Computed values

1. InS (space group #166), n-type carriers: HSE06 + SOC Seebeck coefficient at 600 K (doping 1e+18 per cm³) -369 μV/K, Seebeck coefficient at 600 K (doping 1e+19 per cm³) -183 μV/K, Seebeck coefficient at 600 K (doping 1e+20 per cm³) -61 μV/K
2. IrAsSe (space group #29), n-type carriers: HSE06 + SOC Seebeck coefficient at 600 K (doping 1e+18 per cm³) -539 μV/K, Seebeck coefficient at 600 K (doping 1e+19 per cm³) -342 μV/K, Seebeck coefficient at 600 K (doping 1e+20 per cm³) -164 μV/K, Seebeck coefficient at 600 K (doping 1e+21 per cm³) -90 μV/K
3. BaSnS2 (space group #14), holes: HSE06 + SOC Seebeck coefficient at 600 K (doping 1e+18 per cm³) 584 μV/K, Seebeck coefficient at 600 K (doping 1e+19 per cm³) 388 μV/K, Seebeck coefficient at 600 K (doping 1e+20 per cm³) 209 μV/K, Seebeck coefficient at 600 K (doping 1e+21 per cm³) 80 μV/K
4. Ba4Hf3O10 (space group I4/mmm), electrons: HSE06 + SOC Seebeck coefficient at 600 K (doping 1e+18 per cm³) -629 μV/K, Seebeck coefficient at 600 K (doping 1e+19 per cm³) -432 μV/K, Seebeck coefficient at 600 K (doping 1e+20 per cm³) -249 μV/K, Seebeck coefficient at 600 K (doping 1e+21 per cm³) -86 μV/K
5. HfZrON2 (space group I4mm), holes: r²SCAN + SOC Seebeck coefficient at 600 K (doping 1e+18 per cm³) 743 μV/K, Seebeck coefficient at 600 K (doping 1e+19 per cm³) 545 μV/K, Seebeck coefficient at 600 K (doping 1e+20 per cm³) 347 μV/K, Seebeck coefficient at 600 K (doping 1e+21 per cm³) 151 μV/K
6. Sr3CaSe4 (space group #65), n-type carriers: HSE06 + SOC Seebeck coefficient at 600 K (doping 1e+18 per cm³) -578 μV/K, Seebeck coefficient at 600 K (doping 1e+19 per cm³) -381 μV/K, Seebeck coefficient at 600 K (doping 1e+20 per cm³) -192 μV/K, Seebeck coefficient at 600 K (doping 1e+21 per cm³) -59 μV/K
7. Rh3InPbS2 (space group #166), holes: HSE06 + SOC Seebeck coefficient at 600 K (doping 1e+18 per cm³) -20 μV/K, Seebeck coefficient at 600 K (doping 1e+19 per cm³) -20 μV/K, Seebeck coefficient at 600 K (doping 1e+20 per cm³) -17 μV/K, Seebeck coefficient at 600 K (doping 1e+21 per cm³) 28 μV/K
8. LiClO4 (space group Pnma), holes: r²SCAN + SOC Seebeck coefficient at 600 K (doping 1e+18 per cm³) 791 μV/K, Seebeck coefficient at 600 K (doping 1e+19 per cm³) 592 μV/K, Seebeck coefficient at 600 K (doping 1e+20 per cm³) 394 μV/K, Seebeck coefficient at 600 K (doping 1e+21 per cm³) 199 μV/K
9. LaPdSbO6 (space group #163), holes: HSE06 + SOC (remark: The holes are so heavy that they may hop rather than move in bands, which the calculation assumes) Seebeck coefficient at 600 K (doping 1e+18 per cm³) 844 μV/K, Seebeck coefficient at 600 K (doping 1e+19 per cm³) 646 μV/K, Seebeck coefficient at 600 K (doping 1e+20 per cm³) 447 μV/K, Seebeck coefficient at 600 K (doping 1e+21 per cm³) 249 μV/K
10. SrSm2Al2O7 (space group #139), n-type carriers: r²SCAN + SOC Seebeck coefficient at 600 K (doping 1e+18 per cm³) -518 μV/K, Seebeck coefficient at 600 K (doping 1e+19 per cm³) -322 μV/K, Seebeck coefficient at 600 K (doping 1e+20 per cm³) -143 μV/K, Seebeck coefficient at 600 K (doping 1e+21 per cm³) -38 μV/K
11. YTa3O9 (space group P21/m), holes: r²SCAN + SOC Seebeck coefficient at 600 K (doping 1e+18 per cm³) 810 μV/K, Seebeck coefficient at 600 K (doping 1e+19 per cm³) 612 μV/K, Seebeck coefficient at 600 K (doping 1e+20 per cm³) 414 μV/K, Seebeck coefficient at 600 K (doping 1e+21 per cm³) 217 μV/K
12. SnTa3S6 (space group #193), holes: r²SCAN + SOC (remark: The undoped crystal's own electrons and holes change the coefficient by 10 μV/K or more up to 10²¹ per cm³ at 300 K, up to 10²¹ at 600 K and up to 10²¹ at 900 K, and the second set's often at heavier doping and lower temperature too. Those values hang on the overlap, and on giving electrons and holes the same relaxation time. r2SCAN can close a real gap. HSE06 gives these bands no gap) Seebeck coefficient at 600 K (doping 1e+18 per cm³) 22 μV/K, Seebeck coefficient at 600 K (doping 1e+19 per cm³) 22 μV/K, Seebeck coefficient at 600 K (doping 1e+20 per cm³) 22 μV/K, Seebeck coefficient at 600 K (doping 1e+21 per cm³) 17 μV/K
13. Cs2Al2Si3O10 (space group Fdd2), electrons: r²SCAN + SOC Seebeck coefficient at 600 K (doping 1e+18 per cm³) -482 μV/K, Seebeck coefficient at 600 K (doping 1e+19 per cm³) -287 μV/K, Seebeck coefficient at 600 K (doping 1e+20 per cm³) -116 μV/K
14. CaAlO(BO3) (space group #37), n-type carriers: r²SCAN + SOC Seebeck coefficient at 600 K (doping 1e+18 per cm³) -502 μV/K, Seebeck coefficient at 600 K (doping 1e+19 per cm³) -306 μV/K, Seebeck coefficient at 600 K (doping 1e+20 per cm³) -130 μV/K
15. Ba3AlP3 (space group Cmce), electrons: HSE06 + SOC Seebeck coefficient at 600 K (doping 1e+18 per cm³) -550 μV/K, Seebeck coefficient at 600 K (doping 1e+19 per cm³) -353 μV/K, Seebeck coefficient at 600 K (doping 1e+20 per cm³) -169 μV/K, Seebeck coefficient at 600 K (doping 1e+21 per cm³) -53 μV/K
16. KSr(CO3)F (space group P-6m2), holes: r²SCAN + SOC Seebeck coefficient at 600 K (doping 1e+18 per cm³) 722 μV/K, Seebeck coefficient at 600 K (doping 1e+19 per cm³) 524 μV/K, Seebeck coefficient at 600 K (doping 1e+20 per cm³) 326 μV/K, Seebeck coefficient at 600 K (doping 1e+21 per cm³) 130 μV/K